Simulation summary

Ca6N3H2Br (P-3m1, trigonal) was studied in r2SCAN, where its Ca–N nearest-neighbor distance equals 2.42 Å, its Ca–H nearest-neighbor distance equals 2.66 Å and its Ca–Br nearest-neighbor distance equals 3.06 Å.
Sc4GeAs2S (P2/m, monoclinic) was studied in r2SCAN, where its avg. Bader vol. (Sc) equals 11.1 Å^3, its avg. Bader vol. (Ge) equals 29.8 Å^3, its avg. Bader vol. (As) equals 29.6 Å^3 and its avg. Bader vol. (S) equals 26.6 Å^3.
Ru2Si (Pnma, orthorhombic) (spin-paired calculation) was studied in r2SCAN, where its cell volume per atom equals 13.0 A^3/atom.
TaRuCu2 (I4/mmm) was studied in PBEsol, where its electronic DOS in a window of about ±0.2 eV centered on the Fermi energy equals 0.394 states/eV per atom, its average Fermi velocity equals 4.434 10⁵ m/s, its VRH shear modulus G equals 76.97 GPa, its isotropic Young's modulus in the Voigt–Reuss–Hill (VRH) scheme equals 207.5 GPa, its elastic stiffness c11 equals 309.3 GPa and its elastic stiffness c12 equals 242.2 GPa.
a film of monoclinic Cu2GeSe3(010) on cubic InSb(110) was studied in r2SCAN+rVV10, where its work of separation per unit area equals 0.67 J m⁻², its shortest film–substrate distance equals 2.62 Å and its dipole potential step across the interface equals 0.80 eV.
RbSr(CO3)F (P-6m2) was studied in r2SCAN, where its Kurtz–Perry effective second-harmonic generation coefficient dKP equals 1.38 pm/V, its max. d_SHG (all polarizations parallel) equals 2.00 pm/V and its Miller's delta equals 0.613 pm/V.
Within PBEsol, molybdenum trisulfide (Imma, orthorhombic) is found to have a cell volume per atom of 18.6 A^3/atom.
Within r2SCAN, the (001) surface of Cu3PSe3S (Cm) (ending in half a plane of Cu over Se, from the bulk band edges) is found to have a surface ionization energy of 4.69 eV.
Within r2SCAN+rVV10, Y4GeSb2As (P2/m, monoclinic) is found to have an Y–As nearest-neighbor distance of 2.93 Å, an Y–Ge nearest-neighbor distance of 2.93 Å and an Y–Sb nearest-neighbor distance of 3.07 Å.
A (110)-oriented surface of MgHN (Ama2, orthorhombic) (film 8.8 angstroms in thickness) was studied in HISS, where its surface electron affinity χ equals 1.77 eV.
Y2Tc2O7 (Fd-3m, cubic) was studied in r2SCAN, where its formation energy per atom equals -2.75 eV atom⁻¹.
Ca6N3HBr2 (P-3m1, trigonal) was studied in r2SCAN, where its DOS effective mass md* of the conduction band equals 2.3 m_0, its conduction-band effective DOS at 300 K equals 8.9e+19 per cm³, its energy separation between the two lowest conduction bands equals 0.16 eV, its hole effective mass mh* equals 6.6 m_0, its valence-band density-of-states effective mass equals 22 m_0 and its effective valence band density of states (300 K) equals 2.7e+21 per cm³.
N-type carriers in AgGeSbO5 (C2/c, monoclinic) was studied in r2SCAN + spin-orbit coupling (remark: The undoped crystal's own electrons and holes change the coefficient by 10 μV/K or more up to 10¹⁸ per cm³ at 900 K, and the second set's often at heavier doping and lower temperature too. Those values hang on the gap, and on giving electrons and holes the same relaxation time. r2SCAN usually makes a gap too narrow. HSE06 gives these bands a gap of 2.05 eV), where its thermopower at 300 K for a doping level of 1e+18 cm⁻³ equals -346 μV K⁻¹, its thermopower at 300 K for a doping level of 1e+19 cm⁻³ equals -162 μV K⁻¹ and its thermopower at 300 K for a doping level of 1e+20 cm⁻³ equals -45 μV K⁻¹.
BaMn4Sb12 (Im-3, cubic) was studied in r2SCAN+rVV10, where its magnitude of the Mn quadrupole coupling constant equals 2.63 MHz, its frequency of the uppermost Mn NQR line equals 0.696 MHz, its principal component of the electric field gradient at the antimony site equals -19.9 ×10²¹ V/m², its EFG asymmetry (Sb) equals 0.35, its magnitude of the Sb quadrupole coupling constant equals 261 MHz and its frequency of the uppermost Sb NQR line equals 76.4 MHz.
Within r2SCAN, CaGaAl (C2/m, monoclinic) is found to have a real part of the dielectric function at 633 nm of 7.2 and an imaginary part of the dielectric function at 633 nm of 29.
Within r2SCAN+rVV10, Cs8Au3Cl4F (R-3m) is found to have a formation energy per atom of -1.56 eV atom⁻¹.